compound & symmetry & theory & remark & result \\
\hline
bismuth selenoiodide (BiSeI) & Pnma, #62 & AM05 & doubtful: it relaxed to a cell whose proportions differ from the given one's by over 8% & unit-cell volume 433.6 Å³; number of formula units Z 4 \\
tetragonal lead titanate & - & r2SCAN & - & unit-cell volume 65.99 Å³; number of formula units Z 1; volume per atom 13.20 Å³ \\
Cd2 Pb1 Se4 Zn1 & Pm, #6 & PET-MAD-S 1.6 (machine-learned potential) & - & unit-cell volume (Z = 1) 226.9 Å³; volume per atom 28.37 Å³ \\
beta-gallium oxide & - & PET-MAD-S 1.6 (machine-learned potential) & - & unit-cell volume 210.1 Å³; number of formula units Z 4 \\
Bi2 Se6 Sr3 & R-3m, #166 & r²SCAN+D3(BJ) & - & unit-cell volume (hexagonal axes, Z = 3) 981.7 Å³ \\
Cu1 Mo1 Rh2 & I4/mmm, #139 & optB88-vdW & - & unit-cell volume (Z = 2) 112.5 Å³; volume per atom 14.06 Å³ \\
Cd4 Hg2 S1 Se4 Te1 & Cm, #8 & Stillinger-Weber (force field) & - & unit-cell volume (24 atoms) 679.6 Å³ \\
Cr2 Hf1 Mo4 Nb1 & P4/mmm, #123 & PBEsol & - & unit-cell volume (8 atoms) 120.1 Å³ \\
Ni1 Te2 Zr6 & P-62m, #189 & RPBE & - & unit-cell volume 196.1 Å³; number of formula units Z 1; volume per atom 21.79 Å³ \\
As1 Mn1 Mo1 & F-43m, #216 & r²SCAN+rVV10 & - & unit-cell volume 175.1 Å³; number of formula units Z 4; volume per atom 14.59 Å³ \\
Ag1 Au2 Cu1 & Fm-3m, #225 & PBE & - & unit-cell volume (16 atoms) 267.7 Å³ \\
Ge1 Si5 Ta1 W2 & C2, #5 & r2SCAN & - & unit-cell volume 251.1 Å³; number of formula units Z 2 \\
Ge1 Li2 Ra1 Se4 & I-42m, #121 & PET-MAD-S 1.6 (machine-learned potential) & - & unit-cell volume 438.6 Å³; number of atoms in the cell 16 \\
Pd7Pb & I4/mmm & MS-B86bl & - & unit-cell volume 250.9 Å³; number of atoms in the cell 16 \\
sodium trichloride (NaCl3) & R-3m, #166 & r2SCAN & - & unit-cell volume (hexagonal axes) 342.1 Å³; number of atoms in the cell 12 \\
Ge1 O8 Si3 & P312, #149 & r2SCAN & - & unit-cell volume 387.7 Å³; number of formula units Z 2 \\
Ag3AsS3 & R3c & PBEsol & - & unit-cell volume (hexagonal axes, 42 atoms) 859.2 Å³ \\
Fe1 Mn2 O6 Re1 & P2_1/c, #14 & PBE+U & - & unit-cell volume (Z = 2) 224.8 Å³ \\
Ag1 In1 Mg1 S1 Se2 & Cm, #8 & PET-OMat-S (machine-learned potential) & - & unit-cell volume (Z = 2) 323.6 Å³ \\
Ca2 Fe1 La1 O6 & Fm-3m, #225 & r2SCAN & not the ground state & unit-cell volume 548.8 Å³; number of formula units Z 4; volume per atom 13.72 Å³ \\
Bi3 Sb2 Se1 & C2/m, #12 & HSE06 & - & unit-cell volume 364.6 Å³; number of formula units Z 2 \\
Ga2 Mg3 O18 Te4 & P321, #150 & r²SCANh & - & unit-cell volume 291.9 Å³; number of atoms in the cell 27; volume per atom 10.81 Å³ \\
ordered Mg0.25Cd0.75Se0.25Te0.75 & Amm2, #38 & PBEsol+D3 & - & unit-cell volume 507.6 Å³; number of atoms in the cell 16 \\
Au1 Hf1 Nb1 Ta1 & F-43m, #216 & SevenNet-l3i5 (machine-learned potential) & - & unit-cell volume 303.9 Å³; number of formula units Z 4 \\
Au1 In1 Mg2 S4 & I-42m, #121 & r2SCAN & - & unit-cell volume (Z = 2) 372.5 Å³; volume per atom 23.28 Å³ \\
Si1 Sn1 & Pmna, #53 & HSE06 & - & unit-cell volume 211.8 Å³; number of formula units Z 4; volume per atom 26.48 Å³ \\
Cd3 Na1 & Fm-3m, #225 & PBE & - & unit-cell volume (16 atoms) 370.0 Å³ \\
Al2 As3 B1 & I-4m2, #119 & PBEsol & - & unit-cell volume 235.9 Å³; number of formula units Z 2; volume per atom 19.66 Å³ \\
Nb3 Ta7 & C2/m, #12 & BEEF-vdW & - & unit-cell volume 366.1 Å³; number of formula units Z 2 \\
Bi1 Ga4 P1 Sb2 & P-42m, #111 & PBEsol+D3(BJ) & - & unit-cell volume (Z = 1) 209.6 Å³ \\
Ba1 Bi2 Mg2 & P-3m1, #164 & r²SCAN+rVV10 & - & unit-cell volume 169.0 Å³; number of formula units Z 1 \\
ScIn3N4 & P-43m & HSE06 & - & unit-cell volume (8 atoms) 121.8 Å³; volume per atom 15.23 Å³ \\